Computed values

At the r²SCAN+rVV10 level, Ca5 Mn1 Se6 (space group C2/m) shows a highest phonon frequency of 271 cm-1, a highest longitudinal phonon frequency at gamma of 266 cm-1, a mean phonon frequency of 150 cm-1, a Debye temperature of the mean phonon frequency of 287 K, a widest phonon gap of 0 cm-1 and a zero point energy of 27.8 meV/atom. According to r²SCAN+rVV10, La4 N2 S3 (space group C2/m) has a highest phonon frequency of 607 cm-1, a highest longitudinal phonon frequency at gamma of 607 cm-1, a mean phonon frequency of 213 cm-1, a Debye temperature of the mean phonon frequency of 408 K, a widest phonon gap of 0 cm-1 and a zero point energy of 39.6 meV/atom. According to DFT-r2SCAN, Be1 La3 Lu1 S7 (space group P63) has a highest phonon frequency of 496 cm-1, a highest longitudinal phonon frequency at gamma of 493 cm-1, a mean phonon frequency of 202 cm-1, a Debye temperature of the mean phonon frequency of 388 K, a widest phonon gap of 128 cm-1 and a zero point energy of 37.6 meV/atom. According to DFT-r2SCAN, La4 N2 S1 Se2 (space group C2/m) has a highest phonon frequency of 597 cm-1, a highest longitudinal phonon frequency at gamma of 597 cm-1, a mean phonon frequency of 194 cm-1, a Debye temperature of the mean phonon frequency of 371 K, a widest phonon gap of 33 cm-1 and a zero point energy of 36.0 meV/atom.